Calculated properties

When Sn2Nb8Ge (space group C2/m) is calculated with r²SCAN, the unscreened Drude plasma frequency ħω_p is 2.69 eV, the minimum unscreened ħω_p over polarizations is 2.06 eV, the lowest plasmon energy ħω_pl is 19.50 eV, the total solar absorptance of an opaque surface is 42 %, the light transmittance τ_v of a 10 nm layer is 17 % and the spectral width of the indefinite-permittivity range is 0.00 eV.
When Zn24Sc5 (space group I-43m) is calculated with r²SCAN, the unscreened Drude plasma frequency ħω_p is 3.04 eV, the lowest plasmon energy ħω_pl is 12.97 eV, the localized surface plasmon resonance quality factor −ε_1/ε_2 at 633 nm is 0.19, the total solar absorptance of an opaque surface is 35 %, the light transmittance τ_v of a 10 nm layer is 18 % and the avg. Im ε_inter for λ from 800 to 2500 nm is 55.
We ran r2SCAN+rVV10 on BaSrPt (space group P3m1) and found that its unscreened Drude plasma frequency ħω_p is 2.43 eV, its lowest plasmon energy ħω_pl is 6.26 eV, its localized surface plasmon resonance quality factor −ε_1/ε_2 at 633 nm is 0.47, its total solar absorptance of an opaque surface is 53 %, its light transmittance τ_v of a 10 nm layer is 60 % and its spectral width of the indefinite-permittivity range is 0.00 eV.
When PdRh2Sr6 (space group P-31m) is calculated with r²SCAN, the unscreened Drude plasma frequency ħω_p is 2.61 eV, the minimum unscreened ħω_p over polarizations is 2.29 eV, the lowest plasmon energy ħω_pl is 5.39 eV, the localized surface plasmon resonance quality factor −ε_1/ε_2 at 633 nm is 0.45, the total solar absorptance of an opaque surface is 47 % and the light transmittance τ_v of a 10 nm layer is 46 %.
We ran r²SCAN on InSr (space group I4/mmm) and found that its unscreened Drude plasma frequency ħω_p is 3.42 eV, its minimum unscreened ħω_p over polarizations is 2.55 eV, its lowest plasmon energy ħω_pl is 10.32 eV, its localized surface plasmon resonance quality factor −ε_1/ε_2 at 633 nm is 0.41, its total solar absorptance of an opaque surface is 39 % and its light transmittance τ_v of a 10 nm layer is 32 %.
When Al2FeCr (space group Fm-3m) is calculated with r²SCAN, the unscreened Drude plasma frequency ħω_p is 4.57 eV, the lowest plasmon energy ħω_pl is 19.30 eV, the total solar absorptance of an opaque surface is 53 %, the light transmittance τ_v of a 10 nm layer is 32 % and the avg. Im ε_inter for λ from 800 to 2500 nm is 13.
We ran r2SCAN+rVV10 on La6GeP2Se3 (space group C2/m) and found that its unscreened Drude plasma frequency ħω_p is 3.57 eV, its minimum unscreened ħω_p over polarizations is 3.40 eV, its lowest plasmon energy ħω_pl is 11.76 eV, its total solar absorptance of an opaque surface is 67 %, its light transmittance τ_v of a 10 nm layer is 62 % and its spectral width of the indefinite-permittivity range is 0.00 eV.
When Y3Ni4B4N3 (space group I4/mmm) is calculated with r²SCAN, the unscreened Drude plasma frequency ħω_p is 4.26 eV, the minimum unscreened ħω_p over polarizations is 3.97 eV, the lowest plasmon energy ħω_pl is 14.74 eV, the total solar absorptance of an opaque surface is 51 %, the light transmittance τ_v of a 10 nm layer is 38 % and the spectral width of the indefinite-permittivity range is 0.00 eV.
When MoPd2Au (space group R-3m) is calculated with r²SCAN, the unscreened Drude plasma frequency ħω_p is 6.65 eV, the minimum unscreened ħω_p over polarizations is 4.83 eV, the lowest plasmon energy ħω_pl is 9.80 eV, the localized surface plasmon resonance quality factor −ε_1/ε_2 at 633 nm is 0.36, the total solar absorptance of an opaque surface is 30 % and the light transmittance τ_v of a 10 nm layer is 18 %.
We ran r²SCAN on Ga4ZnAg3Sr2 (space group P-4m2) and found that its unscreened Drude plasma frequency ħω_p is 5.44 eV, its minimum unscreened ħω_p over polarizations is 3.99 eV, its lowest plasmon energy ħω_pl is 11.64 eV, its localized surface plasmon resonance quality factor −ε_1/ε_2 at 633 nm is 1.0, its total solar absorptance of an opaque surface is 29 % and its light transmittance τ_v of a 10 nm layer is 33 %.
We ran r²SCAN on Zr5SrN7 (space group Cmcm) and found that its unscreened Drude plasma frequency ħω_p is 2.37 eV, its minimum unscreened ħω_p over polarizations is 0.42 eV, its lowest plasmon energy ħω_pl is 1.25 eV, its above-plasmon transparency window width is 0.14 eV, its total solar absorptance of an opaque surface is 67 % and its light transmittance τ_v of a 10 nm layer is 80 %.
We ran r²SCAN on InMg3Sc (space group R3m) and found that its unscreened Drude plasma frequency ħω_p is 4.20 eV, its minimum unscreened ħω_p over polarizations is 3.92 eV, its lowest plasmon energy ħω_pl is 11.78 eV, its localized surface plasmon resonance quality factor −ε_1/ε_2 at 633 nm is 0.38, its total solar absorptance of an opaque surface is 35 % and its light transmittance τ_v of a 10 nm layer is 25 %.
We ran r²SCAN on IrO3 (space group P6_322) and found that its unscreened Drude plasma frequency ħω_p is 3.77 eV, its minimum unscreened ħω_p over polarizations is 3.18 eV, its lowest plasmon energy ħω_pl is 4.07 eV, its above-plasmon transparency window width is 0.00 eV, its localized surface plasmon resonance quality factor −ε_1/ε_2 at 633 nm is 0.41 and its total solar absorptance of an opaque surface is 40 %.
When PdRuPuU (space group F-43m) is calculated with r²SCAN, the unscreened Drude plasma frequency ħω_p is 1.38 eV, the lowest plasmon energy ħω_pl is 14.07 eV, the localized surface plasmon resonance quality factor −ε_1/ε_2 at 633 nm is 0.02, the total solar absorptance of an opaque surface is 34 %, the light transmittance τ_v of a 10 nm layer is 10 % and the avg. Im ε_inter for λ from 800 to 2500 nm is 65.
When RhMo5Nb6 (space group Immm) is calculated with r²SCAN, the unscreened Drude plasma frequency ħω_p is 5.45 eV, the minimum unscreened ħω_p over polarizations is 5.15 eV, the lowest plasmon energy ħω_pl is 10.81 eV, the localized surface plasmon resonance quality factor −ε_1/ε_2 at 633 nm is 0.34, the total solar absorptance of an opaque surface is 33 % and the light transmittance τ_v of a 10 nm layer is 16 %.
When CoFe3Sc2 (space group R-3m) is calculated with r²SCAN, the unscreened Drude plasma frequency ħω_p is 3.65 eV, the lowest plasmon energy ħω_pl is 9.05 eV, the localized surface plasmon resonance quality factor −ε_1/ε_2 at 633 nm is 0.31, the total solar absorptance of an opaque surface is 40 %, the light transmittance τ_v of a 10 nm layer is 23 % and the spectral width of the indefinite-permittivity range is 0.00 eV.
When Be2EuP2 (space group P-3m1) is calculated with r²SCAN, the unscreened Drude plasma frequency ħω_p is 1.61 eV, the minimum unscreened ħω_p over polarizations is 0.86 eV, the lowest plasmon energy ħω_pl is 16.23 eV, the total solar absorptance of an opaque surface is 70 %, the light transmittance τ_v of a 10 nm layer is 47 % and the spectral width of the indefinite-permittivity range is 0.00 eV.
When Mg3Ca (space group P6_3/mmc) is calculated with r²SCAN, the unscreened Drude plasma frequency ħω_p is 5.04 eV, the minimum unscreened ħω_p over polarizations is 4.58 eV, the lowest plasmon energy ħω_pl is 10.26 eV, the localized surface plasmon resonance quality factor −ε_1/ε_2 at 633 nm is 2.1, the total solar absorptance of an opaque surface is 17 % and the light transmittance τ_v of a 10 nm layer is 40 %.
We ran r²SCAN on Ru4Cu3CaO12 (space group Im-3) and found that its unscreened Drude plasma frequency ħω_p is 2.22 eV, its total solar absorptance of an opaque surface is 65 %, its light transmittance τ_v of a 10 nm layer is 56 % and its avg. Im ε_inter for λ from 800 to 2500 nm is 10.
We ran r²SCAN on AgPt2NiSc4 (space group R-3m) and found that its unscreened Drude plasma frequency ħω_p is 4.99 eV, its minimum unscreened ħω_p over polarizations is 4.78 eV, its lowest plasmon energy ħω_pl is 12.30 eV, its localized surface plasmon resonance quality factor −ε_1/ε_2 at 633 nm is 0.45, its total solar absorptance of an opaque surface is 40 % and its light transmittance τ_v of a 10 nm layer is 53 %.
When RhCaAs (space group I4_1md) is calculated with r²SCAN, the unscreened Drude plasma frequency ħω_p is 3.27 eV, the minimum unscreened ħω_p over polarizations is 3.21 eV, the lowest plasmon energy ħω_pl is 14.41 eV, the localized surface plasmon resonance quality factor −ε_1/ε_2 at 633 nm is 0.23, the total solar absorptance of an opaque surface is 46 % and the light transmittance τ_v of a 10 nm layer is 34 %.
When Au7Zn (space group Fm-3m) is calculated with r²SCAN, the unscreened Drude plasma frequency ħω_p is 7.68 eV, the localized surface plasmon resonance quality factor −ε_1/ε_2 at 633 nm is 3.2, the total solar absorptance of an opaque surface is 22 %, the light transmittance τ_v of a 10 nm layer is 55 % and the avg. Im ε_inter for λ from 800 to 2500 nm is 23.
When W5V4Ta (space group P4/mmm) is calculated with r²SCAN, the unscreened Drude plasma frequency ħω_p is 7.01 eV, the minimum unscreened ħω_p over polarizations is 6.25 eV, the lowest plasmon energy ħω_pl is 23.99 eV, the localized surface plasmon resonance quality factor −ε_1/ε_2 at 633 nm is 0.03, the total solar absorptance of an opaque surface is 35 % and the light transmittance τ_v of a 10 nm layer is 19 %.
When HfTaAs (space group Pnma) is calculated with r²SCAN, the unscreened Drude plasma frequency ħω_p is 3.33 eV, the minimum unscreened ħω_p over polarizations is 3.00 eV, the lowest plasmon energy ħω_pl is 20.62 eV, the total solar absorptance of an opaque surface is 45 %, the light transmittance τ_v of a 10 nm layer is 20 % and the spectral width of the indefinite-permittivity range is 0.00 eV.